We ran r2SCAN on Fe2Ni6Au (C2/m) and found that its 3d orbital population per Fe atom (occupied states) is 6.6, its occupied Fe 3d band centre relative to E$_{F}$ is -3.49 eV, its 3d orbital population per Ni atom (occupied states) is 8.8, its occupied Ni 3d band centre relative to E$_{F}$ is -2.19 eV, its 5d orbital population per Au atom (occupied states) is 9.6 and its occupied Au 5d band centre relative to E$_{F}$ is -5.59 eV.

When CrPd9Sb2 (P4/mmm) is calculated with r2SCAN, the 5p orbital population per Sb atom (occupied states) is 3.0 and the occupied Sb 5p band centre relative to E$_{F}$ is -4.92 eV.

When W$_{2}$MoSe$_{2}$S$_{4}$ (P3m1, #156) is calculated with r2SCAN+rVV10, the 5d orbital population per W atom (occupied states) is 5.0, the tungsten 5d band centre (filled states only, valence band top at zero) is -3.45 eV, the 4d orbital population per Mo atom (occupied states) is 5.1, the molybdenum 4d band centre (filled states only, valence band top at zero) is -3.80 eV, the 4p orbital population per Se atom (occupied states) is 4.2 and the selenium 4p band centre (filled states only, valence band top at zero) is -3.51 eV.

When BaZn(CO$_{3}$)F$_{2}$ (P6$_{3}$/m, #176) is calculated with r2SCAN, the 5p orbital population per Ba atom (occupied states) is 6.0, the barium 5p band centre (filled states only, valence band top at zero) is -9.96 eV, the 3d orbital population per Zn atom (occupied states) is 10, the zinc 3d band centre (filled states only, valence band top at zero) is -3.69 eV, the 2p orbital population per C atom (occupied states) is 1.4 and the carbon 2p band centre (filled states only, valence band top at zero) is -5.94 eV.

We ran r2SCAN+rVV10 on Ba$_{2}$GaGeAs (P2$_{1}$/m, #11) and found that its 5p orbital population per Ba atom (occupied states) is 6.0, its occupied Ba 5p band centre relative to E$_{F}$ is -13.68 eV, its 4s orbital population per Ga atom (occupied states) is 1.2, its occupied Ga 4s band centre relative to E$_{F}$ is -6.74 eV, its 4p orbital population per Ga atom (occupied states) is 2.2 and its 4s orbital population per Ge atom (occupied states) is 1.5.

When TaNbInC (P$\bar{3}$m1, #164) is calculated with r2SCAN, the 5p orbital population per In atom (occupied states) is 2.2, the occupied In 5p band centre relative to E$_{F}$ is -3.58 eV, the 2p orbital population per C atom (occupied states) is 3.2 and the occupied C 2p band centre relative to E$_{F}$ is -5.06 eV.

When AuSbP$_{2}$F$_{12}$ (P2$_{1}$/c, #14) is calculated with r2SCAN+rVV10, the 5d orbital population per Au atom (occupied states) is 9.6, the gold 5d band centre (filled states only, valence band top at zero) is -1.86 eV, the 5s orbital population per Sb atom (occupied states) is 0.6, the antimony 5s band centre (filled states only, valence band top at zero) is -8.61 eV, the 5p orbital population per Sb atom (occupied states) is 0.8 and the antimony 5p band centre (filled states only, valence band top at zero) is -5.36 eV.

When YAm$_{4}$O$_{9}$ (Imm2, #44) is calculated with r2SCAN, the 4d orbital population per Y atom (occupied states) is 1.2, the occupied Y 4d band centre relative to E$_{F}$ is -3.98 eV, the 6d orbital population per Am atom (occupied states) is 1.2, the occupied Am 6d band centre relative to E$_{F}$ is -4.31 eV, the 5f orbital population per Am atom (occupied states) is 6.0 and the occupied Am 5f band centre relative to E$_{F}$ is -1.46 eV.